1. Ga₂Se₃ [I4₁md, No. 109], hole carriers: HSE06+SOC highest power factor over relaxation time (300 K) 7.0 ×10¹⁰ W/(m K² s), highest power factor over relaxation time (600 K) 22 ×10¹⁰ W/(m K² s), highest power factor over relaxation time (900 K) 35 ×10¹⁰ W/(m K² s)
2. SrAg₄Sb₂ [R-3m, No. 166], hole carriers: HSE06+SOC highest power factor over relaxation time (300 K) 0.93 ×10¹⁰ W/(m K² s), highest power factor over relaxation time (600 K) 2.2 ×10¹⁰ W/(m K² s)
3. NH₄LiBeF₄ [Pna2₁, No. 33], hole carriers: r2SCAN+SOC (remark: The holes are so heavy that they may hop rather than move in bands, which the calculation assumes) highest power factor over relaxation time (300 K) 5.4 ×10¹⁰ W/(m K² s), highest power factor over relaxation time (600 K) 5.1 ×10¹⁰ W/(m K² s), highest power factor over relaxation time (900 K) 4.2 ×10¹⁰ W/(m K² s)
4. Ba₃Rh(CN)₃ [P6₃/m, No. 176], hole carriers: r2SCAN+SOC (remark: The undoped crystal's own electrons and holes change the coefficient by 10 μV/K or more up to 10¹⁹ per cm³ at 600 K and up to 10²⁰ at 900 K, and the second set's often at heavier doping and lower temperature too. Those values, of which some even have their sign reversed, hang on the gap, and on giving electrons and holes the same relaxation time. r2SCAN usually makes a gap too narrow. HSE06 gives these bands a gap of 0.97 eV) highest power factor over relaxation time (300 K) 18 ×10¹⁰ W/(m K² s), highest power factor over relaxation time (600 K) 27 ×10¹⁰ W/(m K² s), highest power factor over relaxation time (900 K) 31 ×10¹⁰ W/(m K² s)